Computed values

In₂ZnS₄ in No. 186; r2SCAN+rVV10; electron density-of-states effective mass 0.17 m_e; conduction-band effective DOS at room temperature 1.8e+18 cm^-3; gap to the next-higher conduction band 0.39 eV; effective mass (holes) 0.81 m_e; hole density-of-states effective mass 2.4 m_e; NV (300 K) 9.2e+19 cm^-3
In₅RbS₈ in No. 12; r²SCAN; electron density-of-states effective mass 0.20 m_e; conduction-band effective DOS at room temperature 2.3e+18 cm^-3; gap to the next-higher conduction band 0.70 eV; effective mass (holes) 1.2 m_e; hole density-of-states effective mass 3.3 m_e; NV (300 K) 1.5e+20 cm^-3